Simulation summary

* ZrNbSb in Pnma: r2SCAN average imaginary part of the interband relative permittivity (800–2500 nm) 36
* BaSrIn₂Sn₂ in P6₃/mmc: r2SCAN electric field gradient (EFG) Vzz at barium nuclei 4.23 ×10²¹ V/m², EFG asymmetry (Ba) 0.00, magnitude of CQ(Ba) 24.2 MHz, frequency of the uppermost Ba NQR line 12.1 MHz, electric field gradient (EFG) Vzz at strontium nuclei 1.52 ×10²¹ V/m², EFG asymmetry (Sr) 0.00
* Mn(AsF6)2 in P-1: r2SCAN+U+rVV10 electron effective mass m* 0.87 m₀
* Cu₂SiS₃ in Imm2: r2SCAN + spin-orbit coupling (remark: The undoped crystal's own electrons and holes change the coefficient by 10 μV/K or more up to 10¹⁹ per cm³ at 600 K and up to 10²⁰ at 900 K, and the second set's often at heavier doping and lower temperature too. Those values, of which some even have their sign reversed, hang on the gap, and on giving electrons and holes the same relaxation time. r2SCAN usually makes a gap too narrow. HSE06 gives these bands a gap of 1.14 eV) intrinsic carrier concentration at 300 K 1.8e+16 cm^-3, intrinsic carrier concentration at 600 K 2.6e+18 cm^-3, intrinsic carrier concentration at 900 K 1.8e+19 cm^-3
* Zr₂Sn₂S₇Se in Pm, sheet, 2 layers: r2SCAN+rVV10 (remark: doubtful) directionally averaged hole effective mass (harmonic mean) 0.447 m₀
* RbNaTe in P4/nmm: r2SCAN+rVV10 formation energy per atom -1.2 eV atom⁻¹
* La3In5O12 in Ia-3d, (211) surface: r2SCAN (remark: may be polar) surface energy γ 1.3 J/m^2
* V₃Pb in Pm3̄n, on the lattice of V3Pt: PET-OMat-S (machine-learned potential) lowest Γ-point phonon frequency excluding acoustic modes (imaginary reported as negative) 84.83 1/cm